First-principles data

BaSeS (Cccm) / r2SCAN+rVV10 shifted to the HSE06 gap / refractive index n along [100] at λ = 589 nm 2.84 / refractive index along the b axis at 589 nm 7.37 / c-axis refractive index at 589 nm 2.23
K2SrHfTe4 (P2/m) / r2SCAN+rVV10 shifted to the HSE06 gap / refractive index n for 589 nm light polarised at 37° to the c axis 2.79 / refractive index along the b axis at 589 nm 3.08 / 589 nm refractive index along an indicatrix axis inclined at 20° to a 3.36
Ac3NpO7 (Cmcm) / r2SCAN shifted to the HSE06 gap / refractive index n along [100] at λ = 589 nm 2.01 / refractive index along the b axis at 589 nm 2.00 / c-axis refractive index at 589 nm 1.97
RbAuGeSe3 (C2/m) / r2SCAN+rVV10 shifted to the HSE06 gap / 589 nm refractive index along an indicatrix axis inclined at 12° to a 2.42 / refractive index n for 589 nm light polarised at 31° to the c axis 2.66 / refractive index along the b axis at 589 nm 2.76
La2MnTiO6 (P2_1/c) / r2SCAN+U shifted to the HSE06 gap / refractive index n for 589 nm light polarised at 46° to the c axis 2.24 / refractive index along the b axis at 589 nm 2.26 / 589 nm refractive index along an indicatrix axis inclined at 11° to a 2.26
calcium hafnate (P4/mbm) / r2SCAN shifted to the HSE06 gap / refractive index at 589 nm (E ⊥ c) 1.98 / c-axis refractive index at 589 nm 2.00
SrGa2I8 (C2/m) / r2SCAN shifted to the HSE06 gap+SOC / refractive index along the b axis at 589 nm 2.01 / c-axis refractive index at 589 nm 2.05 / refractive index n at 589 nm for polarisation normal to (100) 2.07
Ba2MgF6 (P2_1/c) / r2SCAN shifted to the HSE06 gap / refractive index n for 589 nm light polarised at 25° to the c axis 1.47 / 589 nm refractive index along an indicatrix axis inclined at 57° to a 1.48 / refractive index along the b axis at 589 nm 1.48
Rb6AlSb3 (P2_1/m) / r2SCAN+rVV10 shifted to the HSE06 gap / principal refractive index at 589 nm (axis nearly normal to the ab plane) 2.60 / refractive index along the b axis at 589 nm 2.76 / 589 nm refractive index along an indicatrix axis inclined at 7° to a 3.04
C15H13Br4NO4 (P-1) / r2SCAN+rVV10 shifted to the HSE06 gap / refractive index n for 589 nm light polarised at 47° to the c axis 1.64 / n(589 nm) at 11° from the b axis 1.99 / 589 nm refractive index along an indicatrix axis inclined at 35° to a 2.11
CsNa(SH)2 (I4/m) / r2SCAN shifted to the HSE06 gap / refractive index at 589 nm (E ⊥ c) 1.80 / c-axis refractive index at 589 nm 1.77
SrSe2 (Pnma) / r2SCAN+rVV10 shifted to the HSE06 gap / refractive index n along [100] at λ = 589 nm 3.89 / refractive index along the b axis at 589 nm 7.05 / c-axis refractive index at 589 nm 3.07